Calculated properties

Crystal & Symmetry & Functional & Result \\
\hline
CsRe₈Te₈Se₈Cl₃₁ & P1, triclinic & HSE06+D3 & volume 26.9 Å³/atom \\
In₄SnSe₄ & Pa3̄, cubic & r²SCAN & lattice thermal conductivity along a at 300 K by the Boltzmann equation in r2SCAN 2.83 W/(m K); lattice thermal conductivity along b at 300 K by the Boltzmann equation in r2SCAN 2.83 W/(m K); lattice thermal conductivity along c at 300 K by the Boltzmann equation in r2SCAN 2.83 W/(m K); free path beyond which half of the heat is carried at 300 K by the Boltzmann equation in r2SCAN 192.8 nm; mean lattice thermal conductivity with one isotope of each element at 300 K by the Boltzmann equation in r2SCAN 2.84 W/(m K); share of the heat-carrying phonons' scattering that is by four-phonon collisions at 300 K by the Boltzmann equation in r2SCAN 7.0 % \\
LaNb(PO₄)₂(SO₄) & Cc, monoclinic & HSE & theoretical band gap 4.02 eV \\
Pd2Au2In & C2/m & r²SCAN & mean Bader charge (Pd) -0.16 e; mean Bader charge (Au) -0.30 e; mean Bader charge (In) 0.92 e \\